Calculated properties

- CdBe₂Se₃ (No. 43), Alᵢ: r²SCAN, against HSE06's band edges defect's donor level, below the conduction-band bottom 0.87 eV, defect's acceptor level, above the valence-band top 2.81 eV, defect's deepest level, from the nearer band edge 1.39 eV
- Be2GeSiN4 (I-4), Zn on Si's site: r²SCAN, against HSE06's band edges defect's donor level, below the conduction-band bottom 4.67 eV, defect's deepest level, from the nearer band edge 2.11 eV
- In₃Ga₅O₁₂ (No. 230), Cᵢ: a hydrogen-like model (on r²SCAN's band mass) (remark: a hydrogen-like estimate) defect's donor level, below the conduction-band bottom 0.01 eV
- CuInI4 (I-4), interstitial H: r²SCAN, against HSE06's band edges defect's donor level, below the conduction-band bottom 1.27 eV, defect's acceptor level, above the valence-band top 1.27 eV, defect's deepest level, from the nearer band edge 1.27 eV, formation energy of interstitial H⁺ at the valence-band top 0.85 eV
- Hf₂(CN₂)N₂ (No. 164), In_Hf: r²SCAN, against HSE06's band edges defect's donor level, below the conduction-band bottom 3.09 eV, defect's acceptor level, above the valence-band top 0.76 eV, defect's deepest level, from the nearer band edge 0.76 eV, peak of the defect's emission 1.99 eV, defect's classical barrier to capture 1.25 eV